With r²SCAN+rVV10, we obtain for magnesium tin nitride (MgSnN$_{2}$) [No. 166] a magnetic moment per formula unit of 0.00 μB.
Calculations on SmPdTl [No. 189] with r2SCAN (remark: 4f moments left out) yield a magnetic moment of 0.00 μB/formula unit.